First-principles data

Ba2SnAs2 in P21/c | r²SCAN+rVV10 | E_hull 12 meV per atom | atomization energy per atom 3.91 eV atom⁻¹ | crystallographic density Dx 5.44 g/cm3 | energy of formation including the spin-orbit interaction -1.099 eV atom⁻¹
trigonal IrSeBr in P3m1, trigonal | r²SCAN+rVV10 | E_hull 54 meV per atom | atomization energy per atom 4.26 eV atom⁻¹ | crystallographic density Dx 8.60 g/cm3 | energy of formation including the spin-orbit interaction -0.319 eV atom⁻¹
monoclinic Pb2Te2O7 in Cm, monoclinic | r2SCAN | E_hull 76 meV per atom | atomization energy per atom 3.87 eV atom⁻¹ | crystallographic density Dx 6.87 g/cm3 | energy of formation including the spin-orbit interaction -1.062 eV atom⁻¹
Sc3GaTe6 in Cmc21 | r²SCAN+rVV10 | E_hull 108 meV per atom | atomization energy per atom 4.14 eV atom⁻¹ | crystallographic density Dx 5.59 g/cm3 | energy of formation including the spin-orbit interaction -1.064 eV atom⁻¹
monoclinic MnNbVO6 in Cm, monoclinic | r²SCAN+U | E_hull 36 meV per atom | crystallographic density Dx 4.55 g/cm3
orthorhombic FeV2O5 in Cmcm, orthorhombic | r²SCAN+U | E_hull 25 meV per atom | crystallographic density Dx 4.41 g/cm3
triclinic Ra3TiTa2O9 in P-1, triclinic | r²SCAN+U | E_hull 0.0 meV per atom | crystallographic density Dx 9.46 g/cm3 | energy of formation including the spin-orbit interaction -3.250 eV atom⁻¹
monoclinic Cs4ZnS3 in P21/c, monoclinic | r²SCAN+rVV10 | E_hull 6 meV per atom | atomization energy per atom 3.03 eV atom⁻¹ | crystallographic density Dx 3.80 g/cm3
rhombohedral Pa2AmO7 in R-3m, rhombohedral | r2SCAN | E_hull 21 meV per atom | atomization energy per atom 7.10 eV atom⁻¹ | crystallographic density Dx 10.1 g/cm3 | energy of formation including the spin-orbit interaction -3.664 eV atom⁻¹
triclinic C17H14N2O2 in P-1, triclinic | r²SCAN+rVV10 | E_hull 237 meV per atom | atomization energy per atom 5.19 eV atom⁻¹ | crystallographic density Dx 1.43 g/cm3
KTl2TaS4 in Pmn21 | r²SCAN+rVV10 | E_hull 61 meV per atom | atomization energy per atom 4.24 eV atom⁻¹ | crystallographic density Dx 4.98 g/cm3 | energy of formation including the spin-orbit interaction -0.922 eV atom⁻¹
CsY(SeO4)2 in P-3 | r2SCAN | E_hull 0.0 meV per atom | atomization energy per atom 4.42 eV atom⁻¹ | crystallographic density Dx 3.66 g/cm3
Pb3V4O3F19 in Cc | r²SCAN+U | E_hull 0.0 meV per atom | crystallographic density Dx 5.08 g/cm3 | energy of formation including the spin-orbit interaction -2.734 eV atom⁻¹
monoclinic La2(SeO4)3 (lanthanum(III) selenate) in C2/c, monoclinic | r2SCAN | E_hull 0.0 meV per atom | atomization energy per atom 4.65 eV atom⁻¹ | crystallographic density Dx 4.25 g/cm3
HoPtSb in F-43m | r2SCAN (remark: 4f levels left out) | E_hull 0.0 meV per atom | crystallographic density Dx 11.4 g/cm3 | energy of formation including the spin-orbit interaction -1.362 eV atom⁻¹
C10H6BrNO2 in P-1 | r²SCAN+rVV10 | E_hull 548 meV per atom | atomization energy per atom 5.05 eV atom⁻¹ | crystallographic density Dx 1.84 g/cm3
rhombohedral RbBa3BiO6 in R-3c, rhombohedral | r2SCAN | E_hull 0.0 meV per atom | atomization energy per atom 4.58 eV atom⁻¹ | crystallographic density Dx 6.53 g/cm3 | energy of formation including the spin-orbit interaction -2.165 eV atom⁻¹
orthorhombic Sr3Sb4 in Fdd2, orthorhombic | r²SCAN+rVV10 | E_hull 11 meV per atom | atomization energy per atom 3.44 eV atom⁻¹ | crystallographic density Dx 5.15 g/cm3 | energy of formation including the spin-orbit interaction -1.016 eV atom⁻¹
triclinic C9H9Br3 in P-1, triclinic | r²SCAN+rVV10 | E_hull 117 meV per atom | atomization energy per atom 4.57 eV atom⁻¹ | crystallographic density Dx 2.45 g/cm3
monoclinic NaCoZr2F11 in C2/m, monoclinic | r²SCAN+U | E_hull 6 meV per atom | crystallographic density Dx 3.68 g/cm3
ZnTi(SO4)3 in R3c | r2SCAN | E_hull 0.0 meV per atom | atomization energy per atom 4.67 eV atom⁻¹ | crystallographic density Dx 2.89 g/cm3
hexagonal Ba6Sc2Ti4O17 in P63/mmc, hexagonal | r2SCAN | E_hull 0.0 meV per atom | atomization energy per atom 6.46 eV atom⁻¹ | crystallographic density Dx 5.34 g/cm3
monoclinic Ti3O5 (trititanium pentaoxide) in C2/m, monoclinic | r2SCAN | E_hull 11 meV per atom | atomization energy per atom 6.75 eV atom⁻¹ | crystallographic density Dx 4.04 g/cm3; vs measured: cohesive energy 6.5978 eV per atom (monoclinic, 0 K), density 4.24 g/cm³ (monoclinic, theoretical density)
Na2CdSnS4 in I-4 | r²SCAN+rVV10 | E_hull 49 meV per atom | atomization energy per atom 3.36 eV atom⁻¹ | crystallographic density Dx 3.25 g/cm3 | energy of formation including the spin-orbit interaction -0.936 eV atom⁻¹
monoclinic In2(BF4)F in Cm, monoclinic | r²SCAN+rVV10 | E_hull 38 meV per atom | atomization energy per atom 4.49 eV atom⁻¹ | crystallographic density Dx 4.29 g/cm3
monoclinic TlYCrBr6 in C2, monoclinic | r²SCAN+U+rVV10 | E_hull 44 meV per atom | crystallographic density Dx 4.53 g/cm3 | energy of formation including the spin-orbit interaction -1.432 eV atom⁻¹
monoclinic ZrAs2O7 (zirconium pyroarsenate) in P21/c, monoclinic | r2SCAN | E_hull 0.0 meV per atom | atomization energy per atom 5.18 eV atom⁻¹ | crystallographic density Dx 3.67 g/cm3
atacamite (dicopper chloride trihydroxide) | r²SCAN+U | E_hull 0.0 meV per atom | crystallographic density Dx 3.76 g/cm3; vs measured: density 3.8 g/cm³ (atacamite, specific gravity)
cubic BaSrHfSnO6 in F-43m, cubic | r2SCAN | E_hull 19 meV per atom | atomization energy per atom 6.11 eV atom⁻¹ | crystallographic density Dx 7.33 g/cm3 | energy of formation including the spin-orbit interaction -3.056 eV atom⁻¹
PdF2-type cobaltous fluoride | r²SCAN+U | E_hull 25 meV per atom | crystallographic density Dx 4.99 g/cm3; vs measured: CoF2 (P42/mnm): density 4.46 g/cm³ (298 K)
monoclinic NaV3F10 in C2/c, monoclinic | r²SCAN+U | E_hull 8 meV per atom | crystallographic density Dx 3.20 g/cm3
monoclinic Cu5(SeO3)4Cl2 in P21/c, monoclinic | r²SCAN+U | E_hull 0.0 meV per atom | crystallographic density Dx 4.32 g/cm3